Computed values

Compound & Symmetry & Method & Remark & Total magnetic moment per formula unit [Bohr magnetons] \\
\hline
neodymium oxyfluoride & #129 & HSE & another spin order may be lower & 3.0 \\
2H-WSeS & P63mc & optB86b-vdW & - & 0.00 \\
delafossite AgO2Rh & #166 & r²SCAN & - & 0.00 \\
Ba3CaNaS4Si & #82 & r²SCAN & - & 0.00 \\
α-tin monoxide & #129 & HSE & - & 0.00 \\
MnOSn3 & #221 & PBEsol+SOC & another spin order may be lower & 4.22 \\
F6KMnRb & #216 & vdW-DF-C09 & - & 3.00 \\
L11 CuNi & - & WC & - & 0.10 \\
Fe3Ni & Immm & PBEsol+SOC & - & 8.25 \\
OS2W & #20 & r²SCAN+D4 & - & 0.00 \\
L21 Fe2MnSi & - & GGA-PBEsol & other calculations of this phase find no net moment & 3.01 \\
Br4F2Rb2V & #139 & r²SCAN+U+rVV10 & - & 0.00 \\
Bi2Y6Zn & #189 & r²SCAN+rVV10 & - & 6.10 \\
C6Ge5Hf12Pb & #189 & r²SCAN & - & 0.00 \\
BC2LiO6 & #20 & r²SCAN & - & 0.00 \\
YCo3GeB & P6/mmm & r²SCAN & the magnetic order is undecided & 0.00 \\
AlLaN2 & #19 & GGA-PBEsol & - & 0.00 \\
MnNiTe2 & R-3m & GGA-PBEsol & another spin order may be lower & 3.29 \\
MnPbPd6 & #166 & r²SCAN & - & 4.91 \\
Fe7InN2 & #225 & BEEF-vdW & - & 16.12 \\
BaNiF4 & Cmc21 & r²SCAN+U & - & 0.00 \\
Cu2F6Ni & #12 & r²SCAN+U & - & 0.00 \\
HoIn3 & #221 & r²SCAN & 4f moments left out & 0.00 \\
Eu2O2Se & #164 & PBEsol+U & - & 12.00 \\